[r²SCAN shifted to the HSE06 gap] La₂NpO₆ (C2/m, No. 12): theoretical onset above band gap = 0.30 eV, direct absorption at 589 nm = 0.00 per μm, efficiency of an ideal solar cell 0.5 μm thick by direct absorption = 11.7 %